When the Mn-Fe-Pt-Ni compound MnFePt₃Ni₃ (C2/m, monoclinic) is calculated with DFT-LDA (remark: doubtful: it includes the strain energy of another functional's geometry), the formation energy is -0.12 eV per atom.
We ran r2SCAN meta-GGA on the Ti-Co-Ni compound Ti₄CoNi (F-43m, cubic) and found that its formation energy is -0.26 eV per atom.
When MgSb₂SiTe₆ (Pm, monoclinic) (spin polarization neglected) is calculated with r2SCAN+rVV10, the formation energy is -0.24 eV per atom.
We ran r2SCAN meta-GGA on cubic perovskite BaPaO₃ and found that its formation energy is -3.45 eV per atom.
When YAl₃C₃ (yttrium aluminum carbide) (P6₃/mmc, hexagonal) is calculated with r2SCAN meta-GGA, the formation energy is -0.43 eV per atom.
We ran DFT (PBEsol) on Hf2Zn2Sn (Cmmm) and found that its formation energy is -0.31 eV per atom.
When InAt₃ (C2/m, monoclinic) is calculated with vdW-DF-cx (remark: doubtful: it includes the strain energy of another functional's geometry), the formation energy is -0.50 eV per atom.
When Li₄PbCu₃F₁₂ (lithium lead copper fluoride) (Im-3, cubic) is calculated with r2SCAN meta-GGA, the formation energy is -2.50 eV per atom.
When Hg₂PuO₅ (mercury plutonium oxide) (C2/c, monoclinic) is calculated with r2SCAN meta-GGA, the formation energy is -1.47 eV per atom.
We ran r2SCAN meta-GGA on the Zr-Ir-Pt-Zn compound Zr₃Ir₂PtZn₃ (P-62m, hexagonal) and found that its formation energy is -0.80 eV per atom.
When Co4Al3Si (P4/mmm) is calculated with r2SCAN meta-GGA, the formation energy is -0.52 eV per atom.
When Na₃HF₂ (Immm, orthorhombic) is calculated with DFT-LDA (remark: doubtful: it includes the strain energy of another functional's geometry), the formation energy is -2.01 eV per atom.
When the Mg-Ag-In compound Mg₄AgIn₃ (P4/mmm, tetragonal) is calculated with r2SCAN meta-GGA, the formation energy is -0.14 eV per atom.
When CaMg5As4 (P-3m1) is calculated with r2SCAN+rVV10, the formation energy is -0.94 eV per atom.
We ran r2SCAN meta-GGA on Zr₃GeN₂ (P6₃/mmc, hexagonal) and found that its formation energy is -1.49 eV per atom.
We ran r2SCAN meta-GGA on AlS (Pnnm) and found that its formation energy is -0.97 eV per atom.